BaTi2O5 in Pnma, Ba 3d5/2 core level by HSE06 -> binding energy with respect to the top of the valence band 772.74 eV
Rb2AuCl in R-3m by GAM -> ε(0) 5.8
rhombohedral Ag2SnSe2 in R-3m by r2SCAN -> CIELAB lightness L* 73, a* value 0.00, b* -4, C*ab 4
monoclinic K2AlInSb2 in Cm by HSE06 -> θD from the mean sound velocity 169.1 K
rhombohedral TmH2Br in R-3m by r²SCAN+rVV10 -> average Bader charge of Tm 1.93 e, average Bader charge of H -0.64 e, average Bader charge of Br -0.65 e
rhombohedral Hf2Zr2N3 in R3m, +1.6% axial strain in the [0001] direction by PET-MAD-S 1.6 (machine-learned potential) -> strain energy per atom 3.137 meV atom⁻¹, axial stress under uniaxial loading (tensile positive) 4.680 GPa
tetragonal La5Mg4Cu in P4/mmm by r2SCAN -> average Bader volume of La 31.0 Å³, average Bader volume of Mg 29.4 Å³, average Bader volume of Cu 27.5 Å³
m-HfO2, at 600 kelvin by r2SCAN -> median phonon MFP for thermal transport 15 nm, median vg (heat carriers) 2.9 km s⁻¹, median lifetime of the phonons responsible for heat conduction 5.1 ps